Q: What does LDA give for InAl<sub>3</sub>S<sub>2</sub>Se<sub>4</sub> [No. 1]?
A: The conventional cell volume is 237.9 Å³ and the number of formula units Z is 1.

Task: estimate the rev-vdW-DF2 result for C [R-3m].
Answer: unit cell volume (hexagonal axes) 107.5 Å³, number of atoms in the cell 12 and volume per atom 8.959 Å³

Task: estimate the GGA-PBEsol result for Ga<sub>3</sub>PAs<sub>2</sub> [No. 6].
Answer: unit cell volume (12 atoms) 261.1 Å³

Q: What does GGA-PBEsol give for In<sub>3</sub>As<sub>2</sub>P [No. 156]?
A: The unit-cell volume (Z = 1) is 163.7 Å³.